Simulation summary

Within r²SCAN, Ge on Al's site in amorphous Zr2Al2O7 (mean over sites, Fermi level at the valence band's top, against Ge and fcc Al) (remark: the same calculation in HSE06 failed its lab check; a learned potential made the glass) is found to have a formation energy in charge state +1 of 2.05 eV, a formation energy in charge state 0 of 5.77 eV and a formation energy in charge state -1 of 8.16 eV.

SnO2 (P-3m1) was studied in r2SCAN+D3(BJ), where its crystal density equals 6.280 g/cc, its nearest-neighbor distance averaged over all atoms equals 2.094 Å, its a equals 3.196 Å, its c lattice constant equals 4.506 Å and its average O-site bond length (3 nearest neighbors) equals 2.094 Å. When SnO2 (P42/mnm) is measured, the density is 7 g/cm³ (288 to 298 K).

Within r2SCAN+rVV10, hexagonal BaPtTe (barium platinum telluride) (P-6m2) is found to have a Ba-5d N(E_F) per eV per Ba atom of 0.046, a Pt-5d N(E_F) per eV per Pt atom of 0.041, a Te-5s N(E_F) per eV per Te atom of 0.006 and a Te-5p N(E_F) per eV per Te atom of 0.052.

trigonal GaSnIO6 (P312) was studied in r²SCAN, where its mean atomic volume equals 13.5 Å3/atom.

rhombohedral RbNaCa2Cl6 (rubidium sodium calcium chloride) (R3) was studied in r2SCAN+rVV10, where its convex hull distance ΔE_hull equals 33 meV atom⁻¹, its atomization energy per atom equals 3.99 eV/atom and its crystal density equals 2.36 g/cc.

Within PET-OMat-S (machine-learned potential), neutral indium on the scandium site (next to 2 In and 10 Sc) in cubic Sc7In intermetallic (Fm-3m) (Sc-rich limit, 32-atom supercell) is found to have a formation enthalpy of -0.07 eV.

monoclinic Al4Se3S2 (C2/m) (lattice fixed to that of In4Se3S2) was studied in r²SCAN, where its lowest zone-center optical phonon frequency (negative if imaginary) equals -74.41 cm^-1.

Within G0W0+BSE, rhombohedral KLi2InF6 (potassium lithium indium fluoride) (R-3) is found to have an electron–hole binding energy of the lowest direct excitonic state of 2.745 eV, a lowest bright exciton energy of 7.400 eV and a real part of the complex refractive index at 589 nm with excitonic effects of 1.376.

monoclinic ZnGa2TeO6 (C2/c) was studied in r²SCAN, where its CBM effective mass equals 0.79 m₀.

Within r²SCAN, trigonal TlGeIrO6 (P-31c) is found to have an in-plane electron effective mass m*_ab of 0.75 m₀ and a m_e* along c of 12 m₀.

tetragonal PuSn4Te5 (plutonium tin telluride) (I4/mmm) was studied in r2SCAN+rVV10, where its mean atomic volume equals 32.1 Å3/atom.

Within r²SCAN, LaOs2B2 (Fddd) is found to have a stiffness matrix element C44 of 46.5 GPa, a stiffness matrix element C55 of 73.1 GPa and a stiffness matrix element C66 of 84.4 GPa.

Fe4Ni3 (P-1) was studied in r²SCAN, where its G equals 62 GPa.

monoclinic CdHg2ZnS4 (cadmium mercury zinc sulfide) (Cm) (-1% strain applied along the [100] axis) was studied in GW (G₀W₀@HSE06), where its calculated energy gap equals 1.52 eV.

Within HSE, monoclinic Cs3Tl2PuO6 (cesium thallium plutonium oxide) (C2/m) is found to have a calculated E_g^dir of 2.97 eV.

Within DFT-LDA, orthorhombic In2Al2NSb3 (Amm2) is found to have a lowest zone-center optical phonon frequency (negative if imaginary) of 13.53 cm^-1.